When Li_Mg in cubic MgCd₃Te₄ (space group P-43m, #215) is calculated with DD-RSH-CAM (remark: further charges may be stable), the transition level above valence band (+1/-1) is 0.28 eV and the transition level below conduction band (+1/-1) is 2.18 eV.

We ran HSE06 on N_O in monoclinic lanthanum tantalate (4e site (0.33, 0.67, 0.95)) and found that its transition level above valence band (+3/+2) is 2.09 eV and its transition level below conduction band (+3/+2) is 2.94 eV.

We ran r2SCAN with HSE06 band edges on F_O in orthorhombic tin(II) oxide carbodiimide (space group Pccn, #56) and found that its transition level above valence band (+1/-1) is 1.80 eV.

We ran HSE06 on Mg on Zr's site next to Ti on Zr's site in monoclinic ZrO2 (space group P21/c) (remark: the host may rearrange around Mg_Zr–Ti_Zr(+2); the host may rearrange around Mg_Zr–Ti_Zr(+1)) and found that its transition level above valence band (+2/+1) is 0.26 eV and its transition level below conduction band (+2/+1) is 4.95 eV.

When Mg_Sb in monoclinic CsSbPo₂ (space group P2₁/c, #14) is calculated with r2SCAN+rVV10 with HSE06 band edges, the transition level above valence band (+1/-1) is 0.36 eV and the transition level below conduction band (+1/-1) is 0.39 eV.

When F_O in orthorhombic yttrium tungstate (on the 8d position, fractional coordinates 0.24, 0.18, 0.48) is calculated with r2SCAN with HSE06 band edges, the transition level above valence band (+1/0) is 4.26 eV, the transition level below conduction band (+1/0) is 1.90 eV and the transition level above valence band (0/-1) is 5.29 eV.

We ran r2SCAN+rVV10 with HSE06 band edges on Rh vacancy in RhTe6I3 (space group R-3c) (remark: further charges may be stable) and found that its transition level above valence band (+1/-1) is 0.80 eV and its transition level below conduction band (+1/-1) is 0.62 eV.

When As on Ge's site in Ge(SeO3)2 (space group Pa-3) is calculated with r2SCAN with HSE06 band edges, the transition level above valence band (+1/-1) is 3.64 eV and the transition level below conduction band (+1/-1) is 1.45 eV.